DFT results

[GGA-PBE] Ru [Fm-3m]: unit-cell volume = 55.44 Å³, number of atoms in the cell = 4, volume per atom = 13.86 Å³
[GGA-PBEsol] WRu4Al3 [I4/mmm, tetragonal]: volume of the unit cell (Z = 2) = 216.7 Å³, volume per atom = 13.55 Å³
[vdW-DF3-opt2] cesium chromate [Pnma, orthorhombic]: volume of the unit cell (28 atoms) = 579.9 Å³
[GGA-PBEsol] TiVW2 [Cmmm]: unit-cell volume = 119.9 Å³, number of formula units Z = 2
[DFT-LDA] NbMo4N3 [C2/m, monoclinic]: cell volume V = 181.4 Å³, number of formula units Z = 2
[r2SCAN meta-GGA] Co4Ni5Ge [Cmmm, orthorhombic]: volume of the conventional unit cell = 217.2 Å³, number of atoms in the cell = 20, volume per atom = 10.86 Å³
[SevenNet-0 (machine-learned potential)] Mo2Co [I4/mcm, tetragonal]: cell volume (12 atoms) = 170.5 Å³, volume per atom = 14.21 Å³
[r2SCAN+rVV10] Ba4Bi2O [I4mm]: volume of the unit cell = 519.1 Å³, number of atoms in the cell = 14
[r2SCAN+rVV10] CrTeBr [I41md, tetragonal]: conventional cell volume = 633.1 Å³, number of formula units Z = 8
[EAM (force field)] CoAg2Al [P3m1, trigonal]: cell volume V (Z = 1) = 62.08 Å³
[PET-OMat-S (machine-learned potential)] Li2BeZnSb2 [P-4m2, tetragonal]: unit cell volume (6 atoms) = 120.8 Å³
[r2SCAN+D3(BJ)] Rb4SeSO6 [P3m1]: volume of the unit cell (Z = 1) = 245.6 Å³, volume per atom = 20.47 Å³
[HSE06 hybrid DFT] Li2MgSnS4 [I-4, tetragonal]: cell volume V (16 atoms) = 355.2 Å³
[r2SCAN+rVV10] TlCdIBr2 [P21/m, monoclinic]: unit cell volume = 346.7 Å³, number of atoms in the cell = 10
[DFT-LDA] W2Al3 [I4/mmm, tetragonal]: conventional cell volume (Z = 2) = 149.5 Å³, volume per atom = 14.95 Å³
[r2SCAN meta-GGA] Ti2Ir6B [Fm-3m, cubic]: cell volume = 492.8 Å³, number of atoms in the cell = 36
[r2SCANh] Sc7Sb9S24 [P1]: unit cell volume (40 atoms) = 923.2 Å³
[GGA-PBEsol] Ga4Al3NAs6 [R3m, rhombohedral]: cell volume V (hexagonal axes) = 880.0 Å³, number of atoms in the cell = 42
[PBE+D3(BJ)] MoReS4 [Cm, monoclinic]: cell volume (Z = 2) = 204.7 Å³, volume per atom = 17.06 Å³
[DFT-LDA] ordered IrAl0.5Ga0.5 [P4/mmm, tetragonal]: conventional cell volume = 53.32 Å³, number of atoms in the cell = 4, volume per atom = 13.33 Å³
[GGA-PBEsol] Mg2Pd3Sb [P-3m1, trigonal]: cell volume V = 98.04 Å³, number of formula units Z = 1
[MACE-MPA-0 (machine-learned potential)] SrNi2Ge2 [I4/mmm, tetragonal]: unit cell volume = 181.2 Å³, number of formula units Z = 2, volume per atom = 18.12 Å³
[r2SCAN+rVV10] Eu2FeP2 [P-3m1, trigonal]: cell volume = 216.4 Å³, number of formula units Z = 2
[TPSS] RuIr [Pm-3m]: volume of the unit cell = 29.22 Å³, number of formula units Z = 1